compound	space group	case	method	remark	result
Si-N glass (36 at.% N, balance Si, 2.281 g/cm3)	-	-	r2SCAN+rVV10	a learned potential made the glass; this method failed its lab check; its conductivities tend to be low	thermal conductivity at 600 K from Allen-Feldman theory 0.885 W m⁻¹ K⁻¹
LaPO4	P21/c	holes	r2SCAN+SOC	-	peak thermoelectric power factor per relaxation time at room temperature 7.3 ×10¹⁰ W/(m K² s); peak thermoelectric power factor per relaxation time at 600 K 11 ×10¹⁰ W/(m K² s); peak thermoelectric power factor per relaxation time at 900 K 12 ×10¹⁰ W/(m K² s)
Er$_{6}$MnBi$_{2}$	No. 189	-	r²SCAN	4f moments left out	net magnetization 0.1 μB per atom
tetragonal Na$_{3}$SbS$_{4}$	-	-	r²SCAN	-	conduction-band Fröhlich electron–phonon coupling constant 3.70; binding energy of the electron polaron 90 meV; electron polaron effective mass 2.1 m0; Fröhlich coupling constant α for holes 4.36; binding energy of the hole polaron 106 meV; polaron-renormalized hole effective mass 4.1 m0